First-principles data

At the PBEsol level, Rb3TaTeSePo2 in Cm shows a volume of the conventional unit cell (Z = 2) of 662.1 Å³. At the r2SCAN level, LiLaCe2N4 in Cmcm shows a unit cell volume of 476.5 Å³ and a number of atoms in the cell of 32. According to PBEsol, YTlS2 in R-3m has a volume of the unit cell (hexagonal axes) of 300.5 Å³ and a number of formula units Z of 3. According to PBEsol, ZnRh2Mg2 in P4/mbm has a cell volume of 159.3 Å³, a number of atoms in the cell of 10 and a volume per atom of 15.93 Å³. According to r²SCAN+rVV10+SOC, BaC2 (barium dicarbide) in C2/c has a cell volume V (Z = 4) of 275.5 Å³ and a volume per atom of 22.96 Å³. According to r²SCAN+U, FeLi2TeO6 in P1 has a conventional cell volume of 97.20 Å³ and a number of atoms in the cell of 10. At the r²SCAN+rVV10 level, Nb2Sn2O5 in P-1 shows a unit cell volume of 1220 Å³, a number of formula units Z of 8 and a volume per atom of 16.95 Å³. At the HSE06 level, InLaO in P4/nmm shows a volume of the conventional unit cell of 143.7 Å³ and a number of atoms in the cell of 6. At the r2SCAN level, Cr2LiN3 in Cmcm shows a volume of the conventional unit cell of 240.0 Å³ and a number of formula units Z of 4. According to PET-MAD-S 1.6 (machine-learned potential), GaZn2Rh in P2_1/m has a cell volume V of 111.7 Å³ and a number of formula units Z of 2. At the PBEsol level, TcZr6Sb2 in P-62m shows a cell volume V (Z = 1) of 190.0 Å³ and a volume per atom of 21.11 Å³. According to PBEsol, MgZn7S2O6 in P3m1 has a cell volume V of 215.1 Å³ and a number of atoms in the cell of 16.